First-principles data

Formula; Space group; Case; Theory; Result; experimental value
V2GeC; P63/mmc; -; r²SCAN; "interband contribution to ε_2 at 3 eV 15; interband contribution to ε_2 at 5 eV 18"; -
D022 VNi3; -; uniaxially strained by +0.8% along [001]; HSE06; "density of states N(E) averaged over approximately E_F ± 0.2 eV 0.358 states/eV per atom; mean carrier speed at the Fermi energy 4.557 10⁵ m/s; E(ε) − E(0) 0.469 meV atom⁻¹; uniaxial stress (tension positive) 1.814 GPa"; -
O4 Sr1 Tl1 V1; P212121; calculated at 300 K; r²SCAN; "lattice thermal conductivity κ_L in the a direction 0.91 W/m-K; lattice thermal conductivity along [010] 0.94 W/m-K; LTC along the c-axis 0.82 W/m-K"; -
Cs5CrCl8; Cmmm; -; r²SCAN+U+rVV10; "average Bader volume per Cs atom 38.8 Å^3; average Bader volume per Cr atom 9.3 Å^3; average Bader volume per Cl atom 34.3 Å^3"; -
Al2 Fe1 Mn1 Pt2 Ti2; P-4m2; neutral Ti-on-Fe antisite defect, simulation box of 32 atoms; LDA; "density of states N(E) averaged over approximately E_F ± 0.4 eV 0.648 states/eV per atom; spin polarization ratio near the Fermi energy -1.08 %; net spin magnetization integrated over the cell 4.167 μB; highest spin magnetic moment among all atomic sites 1.181 μB"; -
Au5 Mg1 Sr1; I-4m2; -; r²SCAN; "interband contribution to ε_2 at 0.5 eV 68; interband contribution to ε_2 at 0.75 eV 35; interband contribution to ε_2 at 1 eV 32; interband contribution to ε_2 at 1.25 eV 34; interband contribution to ε_2 at 1.5 eV 28; interband contribution to ε_2 at 2 eV 18"; -
Cu1 Nb1; P2/m; -; r²SCAN; average volume per atom 14.8 Å³/atom; -
C6 Co3 Lu1 Sc2; C2; -; N12; calculated bandgap energy 0.00 eV; -
Cu(AsF6)F; Imma; -; r²SCAN; "electric field gradient V_zz at Cu 22.3 ×10²¹ V/m²; Cu-site field-gradient asymmetry parameter 0.05; Cu quadrupolar coupling constant C_Q (absolute value) 119 MHz; highest zero-field quadrupole resonance frequency of the Cu nuclei 59.4 MHz; electric field gradient V_zz at As -8.82 ×10²¹ V/m²; As-site field-gradient asymmetry parameter 0.12"; -
As2 In1 O8 Sc1; I-4m2; -; r²SCAN; bulk modulus K 157 GPa; -
NaAgSiF6; P321; -; r²SCAN; formation enthalpy -2.88 eV per atom; -
C40 niobium disilicide; -; -; r²SCAN; "electron-phonon coupling strength 0.36; relative contribution of the three lowest phonon branches to λ 23 %; T_c 0.22 K; superconducting critical temperature T_c (anisotropic calculation) 0.24 K; McMillan T_c 0.25 K; T_c^AD 0.25 K"; superconducting temperature 0.13 K
Ga2 Ir4 Mg1 Ni1; P4/mmm; -; r²SCAN; "spontaneous magnetization 0.22 T; spin polarization at E_F -21 %"; -
Ge2 Hg1 I4; R-3m; -; r²SCAN+rVV10; "electric field gradient V_zz at Ge 0.47 ×10²¹ V/m²; Ge-site field-gradient asymmetry parameter 0.00; Ge quadrupolar coupling constant C_Q (absolute value) 2.22 MHz; highest zero-field quadrupole resonance frequency of the Ge nuclei 0.370 MHz"; -
ordered W0.5Mo0.5S2; P-3m1; calculated at 300 K; r²SCAN+rVV10; "median group velocity of heat-carrying phonons along the direction of highest thermal conductivity 2.7 km s⁻¹; median relaxation time of heat-carrying phonons along the highest-κ direction 62 ps"; -
Al1 Ga1 La2 O6; C2/m; -; r²SCAN; "high-frequency dielectric constant ε_∞ 4.48; ε_ion 22.4; index of refraction (n) 2.12; linear birefringence 0.037; sub-gap reflectivity R 0.129; electronic part of the polarisability (α_el) 14.6 Å³ per formula unit"; -
Ga7 La3 Pt4; C2/m; -; r²SCAN; "average Bader volume per La atom 20.6 Å^3; average Bader volume per Pt atom 24.7 Å^3; average Bader volume per Ga atom 16.4 Å^3"; -
NbRhSn half-Heusler; -; -; r²SCAN; "longitudinal e_max 1.00 C m⁻²; highest longitudinal piezoelectric charge constant d 6.8 pC/N; largest shear component of the piezoelectric strain tensor 11.8 pC/N; magnitude of d_h 0.0 pC/N; maximum longitudinal g coefficient 23.6 mV m/N; maximum k_t² 1.3 %"; -
Zr3NiAl3Ge2; P-62m; -; r²SCAN; "average Bader volume per Zr atom 15.2 Å^3; average Bader volume per Ni atom 23.7 Å^3; average Bader volume per Al atom 10.3 Å^3; average Bader volume per Ge atom 25.9 Å^3"; -
Ba2 Cu3 Ge4 In1; P-4m2; -; r²SCAN; "average Bader volume per Ba atom 24.8 Å^3; average Bader volume per Cu atom 16.7 Å^3; average Bader volume per In atom 21.6 Å^3; average Bader volume per Ge atom 22.8 Å^3"; -
SrCaMoO5; P-1; -; r²SCAN; calculated direct band gap 2.56 eV; -
Al1 As1 Be1 Te1; P63mc; -; r²SCAN; formation enthalpy -0.53 eV per atom; -
B2 Ca1 S6 Sn1; R-3; -; r²SCAN; "maximum phonon frequency 877 1/cm; maximum longitudinal phonon frequency at the Gamma point 877 1/cm; mean vibrational frequency 303 1/cm; Debye characteristic temperature from the first moment of the phonon spectrum 582 K; width of the widest forbidden frequency range between phonon bands 358 1/cm; energy of zero-point lattice vibrations 56.4 meV atom⁻¹"; -
CaP7; P21/c; electrons; HSE06 + spin-orbit coupling; "maximum PF/τ at 300 K 6.5 ×10¹⁰ W/(m K² s); maximum PF/τ at 600 K 16 ×10¹⁰ W/(m K² s); maximum PF/τ at 900 K 24 ×10¹⁰ W/(m K² s)"; -
junction between Cd0.6875Zn0.3125Te and Hg0.125Zn0.3125Cd0.5Mg0.0625Te grown on Zn0.375Cd0.625Te(001); -; -; HSE06 + spin-orbit coupling; "conduction-band edge of Hg0.125Zn0.3125Cd0.5Mg0.0625Te above that of Cd0.6875Zn0.3125Te -0.110 eV; valence-band edge of Cd0.6875Zn0.3125Te above that of Hg0.125Zn0.3125Cd0.5Mg0.0625Te -0.0236 eV; calculated band gap E_g of Cd0.6875Zn0.3125Te 1.40 eV; calculated band gap E_g of Hg0.125Zn0.3125Cd0.5Mg0.0625Te 1.27 eV"; -
Cs3Cr2Br9; P63/mmc; (10-11) surface, ending in Br over Cs, from the bulk band edges; r²SCAN+U+rVV10; surface electron affinity 4.08 eV; -
C8H6O2N2S4; P-1; -; r²SCAN+rVV10; "occupation n_2p per C atom 2.5; normalized first moment of the occupied C 2p projected density of states about the VBM -5.98 eV; occupation n_1s per H atom 0.6; normalized first moment of the occupied H 1s projected density of states about the VBM -5.60 eV; occupation n_2p per O atom 4.6; normalized first moment of the occupied O 2p projected density of states about the VBM -4.07 eV"; -
Ni2Al2O7; C2/m; -; HSE06; calculated bandgap energy 2.84 eV; -
δ-titanium(II) hydride; Fm-3m; (111) slab, 12.6 Å thick film; r²SCAN; "z_max − z_min of the slab's atomic positions 11.98 Å; closest atom–atom distance 1.893 Å"; -
hexagonal magnesium diboride; -; -; BLYP; "elastic stiffness c33 264 GPa; elastic stiffness c44 57.4 GPa; elastic stiffness c66 178 GPa"; -
HfCoSi; Pnma; Pd substituting for Co, 1 in 8; PBEsol; density of states N(E) averaged over approximately E_F ± 0.4 eV 0.683 states/eV per atom; -
Ag2 Au5 Zn5; C2/m; -; r²SCAN; "interband contribution to ε_2 at 3 eV 6.4; interband contribution to ε_2 at 5 eV 4.1"; -